La3Bi2Te (space group Immm), (010) surface; r2SCAN meta-GGA (remark: on (010), O next to La, H to Bi and La); kinetic barrier to dissociation of surface-bound H2O with the r2SCAN meta-GGA: 0.94 eV; dissociative adsorption barrier of gas-phase H2O (r2SCAN): 0.17 eV; DFT-r2SCAN transition-state energy for bond cleavage in H2O: 0.17 eV